Simulation summary

HSEsol gives LiMg15Ge16Sb31S in P1 a unit cell volume of 1928 Å³, a number of atoms in the cell of 64 and a volume per atom of 30.13 Å³.
HSE gives Li3 Nb4 in P6/mmm a unit cell volume (7 atoms) of 116.7 Å³ and a volume per atom of 16.67 Å³.
r²SCAN predicts that Bi2 O14 Sr3 V3 in P-1 has a unit cell volume (Z = 2) of 642.4 Å³.
BEEF-vdW gives Si4CSn3 in Cm a unit cell volume (Z = 2) of 360.0 Å³.
MACE-MPA-0 (machine-learned potential) gives Ni1 Pt2 Te3 in C2/m a unit cell volume (24 atoms) of 550.9 Å³.
r2SCAN+U predicts that iron orthotantalate in Pna21 has a unit cell volume (24 atoms) of 262.8 Å³.
GGA-PBEsol predicts that As5 Ga5 In1 Sb1 in P3m1 has a unit cell volume (12 atoms) of 294.6 Å³.
r²SCAN predicts that N2 Ni1 Zr4 in Cmcm has a unit cell volume (Z = 4) of 421.4 Å³.
MACE-MPA-0 (machine-learned potential) gives B1 germanium carbide a unit cell volume of 88.36 Å³ and a number of formula units Z of 4.
r²SCAN predicts that Al1 In2 N4 Sc1 in Pmm2 has a unit cell volume of 90.42 Å³ and a number of formula units Z of 1.
SCAN+rVV10 gives Al5 As4 B2 Bi3 in R3m a unit cell volume (hexagonal axes) of 986.4 Å³ and a number of atoms in the cell of 42.
PET-OMAD-S (machine-learned potential) predicts that cuprite-structure disilver oxide has a unit cell volume of 104.5 Å³ and a number of atoms in the cell of 6.
r²SCAN predicts that Al2 Ba2 O5 in Imma has a unit cell volume of 489.6 Å³, a number of atoms in the cell of 36 and a volume per atom of 13.60 Å³.
r²SCAN predicts that Tl2ZrTa2WO11 in P-1 has a unit cell volume of 437.9 Å³ and a number of formula units Z of 2.
PET-OMat-S (machine-learned potential) gives Ge1 Si3 Sn4 in Cm a unit cell volume of 455.7 Å³ and a number of atoms in the cell of 16.
GGA-PBE gives Ta5Ge3 in I4/mcm a unit cell volume (32 atoms) of 538.1 Å³.